According to r²SCAN+rVV10, rubidium chromium iodide (RbCrI3) [Pnma, No. 62] has a theoretical density of 4.79 g/cm3, an energy above the lowest-energy combination of other phases of 33 meV per atom and a cohesive energy of 2.80 eV atom⁻¹.
At the DFT (r2SCAN) level, LaAgAs2 [P21/m] (no spin) shows a theoretical density of 7.15 g/cm3, a cohesive energy of 4.09 eV atom⁻¹ and a total DOS at the Fermi energy of 0.09 per eV per atom.
According to DFT-PBE, Cu3Au-type MnPd3 has a theoretical density of 10.29 g/cm3, an energy above the lowest-energy combination of other phases of -16 meV per atom, a cohesive energy of 3.97 eV atom⁻¹ and a total DOS at the Fermi energy of 1.02 per eV per atom.
According to DFT (r2SCAN), cesium sodium molybdenum oxide (CsNaMoO4) [I-4, No. 82] has a theoretical density of 3.36 g/cm3, an energy above the lowest-energy combination of other phases of 31 meV per atom and a cohesive energy of 4.91 eV atom⁻¹.
According to DFT-PBE, lutetium cobalt phosphide (LuCo2P) [Cmcm, No. 63] has a theoretical density of 9.45 g/cm3, a cohesive energy of 5.24 eV atom⁻¹ and a total DOS at the Fermi energy of 0.70 per eV per atom.
According to DFT-PBEsol, spinel CdAl2O4 has a theoretical density of 5.174 g/cm3, an average nearest-neighbor distance ⟨d_NN⟩ of 1.968 angstrom, a lattice parameter along the a axis of 8.394 angstrom and an average of the 4 shortest interatomic distances from the Cd site of 2.109 angstrom.
At the DFT (r2SCAN) level, Ni2FeGa [Fm-3m] shows a theoretical density of 8.68 g/cm3, a cohesive energy of 4.44 eV atom⁻¹ and a total DOS at the Fermi energy of 0.923 per eV per atom.
At the r²SCAN+U+rVV10 level, LiNbO3-type PbNiO3 shows a theoretical density of 8.91 g/cm3 and an energy above the lowest-energy combination of other phases of -21 meV per atom.
At the r²SCAN+rVV10 level, manganese iron germanide (MnFe3Ge2) [P-3m1, No. 164] shows a theoretical density of 8.31 g/cm3, an energy above the lowest-energy combination of other phases of 126 meV per atom, a cohesive energy of 4.40 eV atom⁻¹ and a total DOS at the Fermi energy of 0.71 per eV per atom.
At the DFT-PBEsol level, zinc-blende CdS ((001) in-plane biaxial strain of +1.2%) shows a theoretical density of 4.809 g/cm3, an average nearest-neighbor distance ⟨d_NN⟩ of 2.531 angstrom, a shortest center-to-vertex distance in the Cd coordination polyhedron of 2.531 angstrom, a largest Cd–ligand distance in the first coordination shell of 2.531 angstrom and a (001) out-of-plane strain of -1.808 %. In the lab, unstrained CdS (cubic, F-43m) shows a density of 4.82 g/cm³.
According to r²SCAN+rVV10, silver rhodium selenide (AgRhSe2) [P-3m1, No. 164] has a theoretical density of 8.03 g/cm3, a cohesive energy of 3.93 eV atom⁻¹ and a total DOS at the Fermi energy of 0.066 per eV per atom.
According to r²SCAN+rVV10, LiZrPdTl [F-43m] has a theoretical density of 9.81 g/cm3, an energy above the lowest-energy combination of other phases of 14 meV per atom and a cohesive energy of 4.07 eV atom⁻¹.
At the DFT-PBEsol level, GaB2N2P [I-4m2, No. 119] shows a theoretical density of 4.359 g/cm3, an average nearest-neighbor distance ⟨d_NN⟩ of 1.772 angstrom, a lattice parameter along the a axis of 2.975 angstrom, a cell length c of 12.94 angstrom and an average of the 4 shortest interatomic distances from the Ga site of 1.921 angstrom.
According to r²SCAN+rVV10, UTaO5 [Pma2] has a theoretical density of 8.48 g/cm3, an energy above the lowest-energy combination of other phases of 22 meV per atom and a cohesive energy of 7.41 eV atom⁻¹.
At the r²SCAN+rVV10 level, Cs2PbCl2F4 [I4/mmm, No. 139] shows a theoretical density of 4.91 g/cm3 and a cohesive energy of 3.54 eV atom⁻¹.
According to DFT-PBE, V5GaAl2 intermetallic [Pmm2, No. 25] has a theoretical density of 5.58 g/cm3, an energy above the lowest-energy combination of other phases of 20 meV per atom, a cohesive energy of 4.73 eV atom⁻¹ and a total DOS at the Fermi energy of 0.91 per eV per atom.
According to DFT (r2SCAN), strontium palladium sulfide (Sr2PdS3) [Immm, No. 71] has a theoretical density of 4.350 g/cm3, an average nearest-neighbor distance ⟨d_NN⟩ of 2.573 angstrom, a lattice parameter along the a axis of 4.067 angstrom, a cell parameter along the b axis of 4.667 angstrom, a cell length c of 15.20 angstrom and an average S-site bond length (first coordination sphere) of 2.366 angstrom.
According to DFT (r2SCAN), lithium platinum nitride (Li2PtN) [P-3m1, No. 164] has a theoretical density of 7.44 g/cm3, a cohesive energy of 3.83 eV atom⁻¹ and a total DOS at the Fermi energy of 0.217 per eV per atom.
At the DFT (r2SCAN) level, strontium copper oxide (Sr3Cu2O4) [Amm2, No. 38] shows a theoretical density of 4.62 g/cm3, an energy above the lowest-energy combination of other phases of 187 meV per atom and a cohesive energy of 4.75 eV atom⁻¹.
At the r²SCAN+rVV10 level, Si2H6Te [Fmm2, No. 42] shows a theoretical density of 2.21 g/cm3 and a cohesive energy of 2.91 eV atom⁻¹.
At the r²SCAN+rVV10 level, Se2Br2 [Aea2, No. 41] shows a theoretical density of 4.41 g/cm3, an energy above the lowest-energy combination of other phases of 1 meV per atom and a cohesive energy of 2.19 eV atom⁻¹.
At the DFT (r2SCAN) level, RuIrSb2 [P21/m] shows a theoretical density of 11.89 g/cm3, a cohesive energy of 4.83 eV atom⁻¹ and a total DOS at the Fermi energy of 0.202 per eV per atom.
At the DFT (r2SCAN) level, scandium gallium oxide (ScGaO3) [C2/m, No. 12] shows a theoretical density of 4.59 g/cm3, an energy above the lowest-energy combination of other phases of 0 meV per atom and a cohesive energy of 6.05 eV atom⁻¹.
At the DFT-PBE level, samarium zinc germanide (Sm2Zn6Ge3) [P-62m, No. 189] shows a theoretical density of 7.36 g/cm3, an energy above the lowest-energy combination of other phases of -4 meV per atom and a total DOS at the Fermi energy of 0.16 per eV per atom.
According to r²SCAN+rVV10, lanthanum zinc antimonide (La2ZnSb4) [P-4m2, No. 115] has a theoretical density of 6.93 g/cm3, an energy above the lowest-energy combination of other phases of -45 meV per atom, a cohesive energy of 3.99 eV atom⁻¹ and a total DOS at the Fermi energy of 0.37 per eV per atom.
At the DFT (r2SCAN) level, tantalum cobalt boride (TaCo2B) [P21/c, No. 14] shows a theoretical density of 12.04 g/cm3, an energy above the lowest-energy combination of other phases of 27 meV per atom, a cohesive energy of 6.33 eV atom⁻¹ and a total DOS at the Fermi energy of 0.34 per eV per atom.
According to r²SCAN+rVV10, cerium gallium iodide (CeGaI) [P-3m1, No. 164] has a theoretical density of 5.94 g/cm3 and an energy above the lowest-energy combination of other phases of -55 meV per atom.
At the DFT-PBEsol level, B1 PbS shows a theoretical density of 7.746 g/cm3, an average nearest-neighbor distance ⟨d_NN⟩ of 2.949 angstrom, a lattice parameter along the a axis of 5.898 angstrom and an average of the 6 shortest interatomic distances from the S site of 2.949 angstrom. When it is measured, the density is 7.61 g/cm³ (298 K) and a = 5.94 Å (300 K).
At the DFT (r2SCAN) level, Be4Cr3N7 [R3] shows a theoretical density of 3.88 g/cm3, an energy above the lowest-energy combination of other phases of 203 meV per atom, a cohesive energy of 4.98 eV atom⁻¹ and a total DOS at the Fermi energy of 0.40 per eV per atom.
At the r²SCAN+rVV10 level, Zr3I5Cl [C2/m, No. 12] shows a theoretical density of 5.70 g/cm3, an energy above the lowest-energy combination of other phases of 15 meV per atom and a cohesive energy of 4.14 eV atom⁻¹.
At the r²SCAN+rVV10 level, In2AsSeI [P3m1] shows a theoretical density of 5.31 g/cm3, an energy above the lowest-energy combination of other phases of 33 meV per atom and a cohesive energy of 3.01 eV atom⁻¹.
According to DFT (r2SCAN), lithium magnesium osmium oxide (LiMgOs2O8) [Cmmm, No. 65] has a theoretical density of 6.85 g/cm3, an energy above the lowest-energy combination of other phases of 22 meV per atom, a cohesive energy of 5.05 eV atom⁻¹ and a total DOS at the Fermi energy of 0.10 per eV per atom.